DFT results

Calculations on Zr₃Ir₆Fe₂Co in C2/m, #12 with PBEsol+DMFT yield an electronic specific-heat coefficient γ of 95.47 mJ/(mol K²). With PBEsol+DMFT, we obtain for Hf₂FeSi in I4̄m2, #119 an electronic specific-heat coefficient γ of 8.632 mJ/(mol K²). With PBEsol+DMFT, we obtain for Pt₅Ni₄Ag in P4/mmm, #123 an electronic specific-heat coefficient γ of 63.95 mJ/(mol K²). With PBEsol+DMFT, we obtain for Sc₃FeSn in Pm3̄m, #221 an electronic specific-heat coefficient γ of 7.695 mJ/(mol K²). With PBEsol+DMFT, we obtain for Ni₂CoCuIn₂ in P3m1, #156 (-3% (0001) biaxial strain) an electronic specific-heat coefficient γ of 16.602 mJ/(mol K²). With PBEsol+DMFT, we obtain for TaRuCoZn in F4̄3m, #216 an electronic specific-heat coefficient γ of 1.364 mJ/(mol K²). Calculations on Au₅Pd in P4/mmm, #123 with PBEsol+DMFT yield an electronic specific-heat coefficient γ of 4.182 mJ/(mol K²). With PBEsol+DMFT, we obtain for TiSe2 in P63mc (+1.6% biaxial strain in the (0001) plane) an electronic specific-heat coefficient γ of 1.545 mJ/(mol K²). Calculations on a (110) film of MgTiCuIn (about 11 Å thick, with Al for the outermost In) with PBEsol+DMFT yield an electronic specific-heat coefficient γ of 16.076 mJ/(mol K²). Calculations on TiSnPtSe6 in P312 (at 6 GPa) with PBEsol+DMFT yield an electronic specific-heat coefficient γ of 3.726 mJ/(mol K²). With PBEsol+DMFT, we obtain for NiSiP₂ in Ima2, #46 an electronic specific-heat coefficient γ of 6.176 mJ/(mol K²). With PBEsol+DMFT, we obtain for GdCo2Ge2 in I4/mmm an electronic specific-heat coefficient γ of 9.120 mJ/(mol K²). Calculations on Fe₃InSn₂ in P6/mmm, #191 (8 GPa) with PBEsol+DMFT yield an electronic specific-heat coefficient γ of 178.14 mJ/(mol K²). With PBEsol+DMFT, we obtain for ReRh₅Ni₂ in I4/mmm, #139 an electronic specific-heat coefficient γ of 31.960 mJ/(mol K²). Calculations on B2 FeAl with PBEsol+DMFT yield an electronic specific-heat coefficient γ of 11.022 mJ/(mol K²). Calculations on ZrNb2C2 in Immm with PBEsol+DMFT yield an electronic specific-heat coefficient γ of 3.805 mJ/(mol K²). With PBEsol+DMFT, we obtain for RuRh in Pmma, #51 an electronic specific-heat coefficient γ of 6.268 mJ/(mol K²). With PBEsol+DMFT, we obtain for Ba4CuAgSc2O8 in I4/mmm an electronic specific-heat coefficient γ of 6.16 mJ/(mol K²). In experiments on Co (hex, P63/mmc), the Sommerfeld coefficient is 4.7 mJ/(mol K²). Calculations on Co in P4₁32, #213 with PBEsol+DMFT yield an electronic specific-heat coefficient γ of 16.59 mJ/(mol K²). With PBEsol+DMFT, we obtain for TiAg2In in P2/m an electronic specific-heat coefficient γ of 8.800 mJ/(mol K²). With PBEsol+DMFT, we obtain for V₂In in I4/mmm, #139 (+3% axial strain in the [001] direction) an electronic specific-heat coefficient γ of 6.987 mJ/(mol K²). Calculations on NbMo₂O₆ in P4₂/mnm, #136 (-3% (100) biaxial strain) with PBEsol+DMFT yield an electronic specific-heat coefficient γ of 8.613 mJ/(mol K²). Calculations on TiIr₃ in R3̄m, #166 with PBEsol+DMFT yield an electronic specific-heat coefficient γ of 6.816 mJ/(mol K²). With PBEsol+DMFT, we obtain for Zr2IrNi3 in R-3m an electronic specific-heat coefficient γ of 12.582 mJ/(mol K²). Calculations on CoPt₅ in P4/mmm, #123 with PBEsol+DMFT yield an electronic specific-heat coefficient γ of 64.68 mJ/(mol K²). Calculations on PdPt₄Ni₃ in I4/mmm, #139 (+1.5% (110) biaxial strain) with PBEsol+DMFT yield an electronic specific-heat coefficient γ of 53.344 mJ/(mol K²). With PBEsol+DMFT, we obtain for HfNi2Cu in P4/mmm an electronic specific-heat coefficient γ of 3.228 mJ/(mol K²). As measured, Fe (bcc, Im-3m) has a Sommerfeld coefficient of 5 mJ/(mol K²). With PBEsol+DMFT, we obtain for Fe in R3̄m, #166 an electronic specific-heat coefficient γ of 4.562 mJ/(mol K²). With PBEsol+DMFT, we obtain for the (100) surface of Co3Ni in Pmmn (6.0 Å film) an electronic specific-heat coefficient γ of 74.52 mJ/(mol K²). Calculations on Y₂Ta₂Rh₃ in R3̄m, #166 with PBEsol+DMFT yield an electronic specific-heat coefficient γ of 11.753 mJ/(mol K²). Calculations on the (010) surface of Sc3CoCu2 in Cmmm (13.4 Å film) with PBEsol+DMFT yield an electronic specific-heat coefficient γ of 11.970 mJ/(mol K²). Calculations on TaTiNbAu in P4mm, #99 with PBEsol+DMFT yield an electronic specific-heat coefficient γ of 9.680 mJ/(mol K²).